| Formula | Space group | Functional | Result |
|---|---|---|---|
| monoclinic Pd2Pt2Sn | #12 | r²SCAN | second-order elastic constant C11 276 GPa; second-order elastic constant C12 175 GPa; second-order elastic constant C13 164 GPa; second-order elastic constant C22 232 GPa; second-order elastic constant C23 184 GPa; second-order elastic constant C33 251 GPa |
| hexagonal Nb5Si3B | #193 | r²SCAN | second-order elastic constant C11 409 GPa; second-order elastic constant C12 125 GPa; second-order elastic constant C13 121 GPa; second-order elastic constant C33 366 GPa; second-order elastic constant C44 134 GPa |